Calculated properties

hexagonal Sc3Co2Ag3 [P-62m]; optB86b-vdW; volume of the conventional unit cell (8 atoms): 134.9 Å³
Hf3TiO8 [Immm]; PBEsol; unit cell volume: 286.3 Å³; number of formula units Z: 2
orthorhombic K3Cu3Th2S7 [Cmcm]; BEEF-vdW; cell volume (60 atoms): 1468 Å³; volume per atom: 24.47 Å³
monoclinic TaTiHf3NbSi4 [Pm]; r2SCAN+D3(BJ); unit cell volume: 164.5 Å³; number of formula units Z: 1
trigonal Cu2ScGaO4 [P-3m1]; PBE; unit cell volume (8 atoms): 97.56 Å³
InS [C2/m]; PET-OMat-S+D3(BJ) (machine-learned potential); conventional cell volume (8 atoms): 179.6 Å³; volume per atom: 22.45 Å³
rhombohedral Sr3Nb2O8 [R-3m]; HSEsol; unit cell volume (hexagonal axes, 39 atoms): 594.8 Å³
rock-salt barium telluride [Fm-3m]; MS2; unit-cell volume (8 atoms): 348.0 Å³
orthorhombic WCrSiN [Pmm2]; LDA; unit cell volume: 45.59 Å³; number of formula units Z: 1
tetragonal KLi3TiO4 [I4_1/a]; r2SCAN+rVV10; cell volume V: 1668 Å³; number of atoms in the cell: 144
rhombohedral Zn3Ge5Re4O6N10 [R3m]; PBEsol; unit cell volume (hexagonal axes): 877.8 Å³; number of formula units Z: 3; volume per atom: 10.45 Å³
MoCoNiSi6 [P3m1]; PBEsol; volume of the unit cell: 122.8 Å³; number of formula units Z: 1
hexagonal RbTaBr3 [P6_3/mmc]; PBEsol; cell volume V: 290.2 Å³; number of atoms in the cell: 10
tetragonal YScN2 [P4/mmm]; SevenNet-0 (machine-learned potential); volume of the unit cell: 53.18 Å³; number of atoms in the cell: 4; volume per atom: 13.30 Å³
hexagonal FeIn2SiSe6 [P6_3/mcm]; r2SCAN+rVV10; unit-cell volume (20 atoms): 489.2 Å³
orthorhombic SnO2 (tin dioxide) [Fddd]; LDA; unit cell volume: 322.0 Å³; number of atoms in the cell: 24
tetragonal Pb2SnSiSb4 [I-4]; r2SCAN; cell volume: 453.6 Å³; number of atoms in the cell: 16
Cd2SSe [P3m1]; PBE+SOC; unit cell volume (4 atoms): 111.3 Å³
orthorhombic NiCuAl2 [Imm2]; PBEsol; volume of the unit cell: 101.5 Å³; number of atoms in the cell: 8
NaTa12Nb4W5Se2 [P4/mmm]; r2SCAN; volume of the conventional unit cell: 424.8 Å³; number of formula units Z: 1; volume per atom: 17.70 Å³
hexagonal Mn2N (dimanganese nitride) [P6_3/mmc]; HISS; unit cell volume (Z = 2): 51.55 Å³
MgAu2F8 [C2/m]; SevenNet-l3i5+D3(BJ) (machine-learned potential); cell volume: 311.3 Å³; number of atoms in the cell: 22
Ti6Si2C [P4/mmm]; PET-MAD-S 1.6 (machine-learned potential); volume of the conventional unit cell (9 atoms): 131.3 Å³
K2B2S3O13 [P1]; r2SCAN; unit-cell volume: 311.0 Å³; number of formula units Z: 1; volume per atom: 15.55 Å³